Computed values

AlAu2Sc (space group Fm-3m)
functional: DFT (PBEsol)
unit cell volume (16 atoms): 275.7 Å³

Mg5S3Se2 (space group R3m)
functional: DFT (PBEsol)
unit cell volume (hexagonal axes): 717.7 Å³
number of formula units Z: 3
volume per atom: 23.92 Å³

Bi4AuPd3Sr2 (space group P-4m2)
functional: DFT (PBEsol)
unit cell volume: 255.0 Å³
number of atoms in the cell: 10

AlB8 (space group P-1)
functional: r2SCAN meta-GGA
unit cell volume (Z = 7): 501.5 Å³